Computed values

rVV10 run on triclinic C32H30O8S2 in P-1, No. 2, at a pressure of 2 GPa finished: longest distance from C to its first shell of neighbours = 1.493 Å, change in volume = -9.475 %
r2SCAN+D3(BJ) run on triclinic C10H18Br2N4S2Sn in P-1, No. 2, at a pressure of 1.5 GPa finished: longest distance from C to its first shell of neighbours = 1.348 Å, change in volume = -9.155 %
r2SCAN+D3(BJ) run on monoclinic C10H4Cl4N2O2 in C2/c, No. 15 finished: longest distance from C to its first shell of neighbours = 1.469 Å
DFT (r2SCAN) run on monoclinic Ti2NbWC3 in Cm, No. 8, +2.4% (001) biaxial strain finished: longest distance from C to its first shell of neighbours = 2.234 Å, strain normal to the (001) plane = -1.372 %